Simulation summary

[r2SCAN] cobalt sulfarsenide (P213): Bader partial charge averaged over Co sites = 0.43 e, Bader partial charge averaged over As sites = 0.20 e, Bader partial charge averaged over S sites = -0.63 e
[r2SCAN+rVV10] Pb3Sb8S15 (C2/c): Bader partial charge averaged over Pb sites = 1.12 e, Bader partial charge averaged over Sb sites = 1.25 e, Bader partial charge averaged over S sites = -0.89 e
[rev-vdW-DF2] germanium tetrafluoride (I-43m), at 3 GPa: 50th-percentile optical transition energy = 12.78 eV
[r2SCAN+rVV10 with HSE06 band edges] Cu3Au(111) on ZnF2(110) (rutile structure): n-type barrier height = 1.43 eV
[r2SCAN+rVV10] K2BePo2 (Ibam): energy spacing of the two uppermost valence bands = 0.00 eV
[r2SCAN] L12 LaSn3 (Pm-3m): total DOS at the Fermi energy calculated with SOC = 0.71 per eV per atom
[r2SCAN] NaNd3GeS7 (P63), at 600 K: lattice thermal conductivity along the a axis = 1.1 W/mK, κL along b = 1.1 W/mK, κL,c = 1.5 W/mK
[r2SCAN+rVV10] La2MgBi5 (Cmmm): real part of the dielectric function at 633 nm = -5.9, imaginary part of the relative permittivity at 633 nm = 22